crystal; symmetry; case; functional; hole deformation potential [eV]
LiTlTe2; I-42d; temperature: 600, bands: hse06, carriers: holes, doping: 19; strained cells' levels (r2SCAN, without spin-orbit coupling); 1.1
CuPdSbS3; P212121; -; strained cells' levels (r2SCAN, without spin-orbit coupling); 2.1